SrSc2Se4 in P2/m, monoclinic was studied in r²SCAN+rVV10, where its unit-cell volume equals 188.1 Å³ and its number of atoms in the cell equals 7. Within DFT (PBE), Tb2Co3Si in P63/mmc, hexagonal is found to have a unit cell volume (Z = 2) of 184.4 Å³. ZrGe7 in Pmma, orthorhombic was studied in DFT (r2SCAN), where its unit cell volume equals 332.5 Å³, its number of atoms in the cell equals 16 and its volume per atom equals 20.78 Å³. PdIr2F9 in P321, trigonal was studied in DFT (r2SCAN), where its cell volume (Z = 1) equals 163.3 Å³.